Simulation summary

When cubic TiNbMn4 [#216] is calculated with r2SCAN (remark: doubtful), the volume of the unit cell (24 atoms) is 322.1 Å³ and the volume per atom is 13.42 Å³.
When trigonal Ca4V2O9 [#165] is calculated with r2SCAN, the unit cell volume (30 atoms) is 373.5 Å³.
We ran r²SCAN+rVV10 on monoclinic Tl2ZrI2Cl4 [#12] and found that its volume of the conventional unit cell (Z = 2) is 569.3 Å³.
When tetragonal Rh2ZnPdBi8 [#139] is calculated with r2SCAN, the unit cell volume (24 atoms) is 626.0 Å³ and the volume per atom is 26.08 Å³.
We ran r²SCAN+U on triclinic Tl2PbUBr8 [#2] and found that its unit cell volume (12 atoms) is 469.0 Å³ and its volume per atom is 39.08 Å³.
When rutile tungsten dioxide is calculated with PBE, the volume of the conventional unit cell (6 atoms) is 67.87 Å³ and the volume per atom is 11.31 Å³.
We ran optB86b-vdW on Ru3Al5 [P-6m2] and found that its volume of the unit cell is 117.1 Å³, its number of atoms in the cell is 8 and its volume per atom is 14.63 Å³.
We ran r²SCAN+D4 on orthorhombic mercuric bromide [#62] and found that its volume of the conventional unit cell (12 atoms) is 388.2 Å³.